AlSn5Co6 [Cmmm], biaxially strained by +3.6% in the (010) plane by PBEsol+DMFT → electronic specific-heat coefficient γ 75.40 mJ/(mol K²)
MoTiC [R3m] by PBEsol+DMFT → electronic specific-heat coefficient γ 5.394 mJ/(mol K²)
B27 TiSi, biaxially strained by -0.5% in the (001) plane by PBEsol+DMFT → electronic specific-heat coefficient γ 1.380 mJ/(mol K²)
CsCl-type RuSi [Pm-3m] by PBEsol+DMFT → electronic specific-heat coefficient γ 0.514 mJ/(mol K²)
VSe2 [R3m] by PBEsol+DMFT → electronic specific-heat coefficient γ 14.418 mJ/(mol K²)
YRuPO [P4/nmm] by PBEsol+DMFT → electronic specific-heat coefficient γ 3.944 mJ/(mol K²)
MoZr5N6 [P-3m1] by PBEsol+DMFT → electronic specific-heat coefficient γ 13.96 mJ/(mol K²)
CoFeB2 [P1] by PBEsol+DMFT → electronic specific-heat coefficient γ 13.328 mJ/(mol K²)
SnAg2Ni2Sb [P4mm], cell parameters taken from Ag2Au2SnSb by PBEsol+DMFT → electronic specific-heat coefficient γ 14.682 mJ/(mol K²)
MgTiAu2 [P63/mmc], on the lattice of MgScAu2 by PBEsol+DMFT → electronic specific-heat coefficient γ 11.272 mJ/(mol K²)
Pb2Ti2O5 [P4/mmm] by PBEsol+DMFT → electronic specific-heat coefficient γ 7.128 mJ/(mol K²)
Al4CuCoTi2 [R-3m] by PBEsol+DMFT → electronic specific-heat coefficient γ 19.368 mJ/(mol K²)